According to DFT-r2SCAN, Sc4Zr5C8 (space group P-3m1, No. 164) has a volume of the unit cell (17 atoms) of 239.5 Å³ and a volume per atom of 14.09 Å³.

At the rVV10+U level, delafossite CuAlO2 (space group R-3m, No. 166) shows a volume of the unit cell (hexagonal axes) of 124.0 Å³ and a number of atoms in the cell of 12.

At the PET-OMat-S (machine-learned potential) level, C11b Cr2Al (space group I4/mmm, No. 139) shows a volume of the unit cell (6 atoms) of 77.17 Å³ and a volume per atom of 12.86 Å³.

At the r2SCAN+D3(BJ)-ATM level, MgAl2Se4 (space group P-42m, No. 111) shows a volume of the unit cell (Z = 1) of 174.3 Å³ and a volume per atom of 24.90 Å³.

According to TM, Li2NbVS4 (space group P-6m2, No. 187) (remark: doubtful: the cell isn't fully relaxed) has a volume of the unit cell (8 atoms) of 118.4 Å³.

At the GFN1-xTB (tight binding) level, Ga2AlAs3 (space group I-4m2, No. 119) shows a volume of the unit cell (Z = 2) of 278.6 Å³ and a volume per atom of 23.22 Å³.

According to DFT-r2SCAN, orthorhombic Ti3Sn has a volume of the unit cell (Z = 4) of 284.9 Å³.

According to DFT-HSE06, BeCd6Te7 (space group R3) has a volume of the unit cell (hexagonal axes, Z = 3) of 1388 Å³.